Calculated properties

With DFT-PBEsol, we obtain for antiperovskite Sm$_3$SnC a f-electron excitation energy to the unoccupied bands in the Hubbard-I approximation of 5.3 eV.